We ran hybrid DFT (HSE06) on AlSc2Cu3O6 [C2/m, #12] (remark: doubtful: it includes the strain energy of another functional's geometry) and found that its formation energy referenced to the R-3m phases of CuAlO2 and CuScO2 is 32.62 meV/atom.